Simulation summary

At the r2SCAN+rVV10 level, the Pnma TiSi(110)/Ibam Ba2ZnBi2(010) interface shows a shortest distance across the interface of 2.90 angstrom and an interface dipole of 1.34 eV.
According to r2SCAN+rVV10, the R-3m Sb(0001)/Pm-3m SrTiO3(110) interface has a shortest distance across the interface of 3.12 angstrom and an interface dipole of 0.15 eV.
At the r2SCAN+rVV10 level, the Pm-3m LiTl(110)/I-42d ZnSnAs2(110) interface shows a shortest distance across the interface of 2.51 angstrom and an interface dipole of -0.86 eV.
According to r2SCAN+rVV10, the Im-3m Ta(110)/C2/c Nb2O5(001) interface has a shortest distance across the interface of 2.06 angstrom and an interface dipole of -0.45 eV.
According to r2SCAN+rVV10, the P6_3/mmc V2AlC(0001)/I-42d CuGaS2(110) interface has a shortest distance across the interface of 2.28 angstrom and an interface dipole of 0.299 eV.
At the r2SCAN+rVV10 level, the Pmmn Cu3Sn(001)/Fm-3m BaO(100) interface shows a shortest distance across the interface of 2.14 angstrom and an interface dipole of 2.69 eV.
According to r2SCAN+rVV10, the Pnma Co2Si(001)/R3m InSe(0001) interface has a shortest distance across the interface of 2.26 angstrom and an interface dipole of -0.48 eV.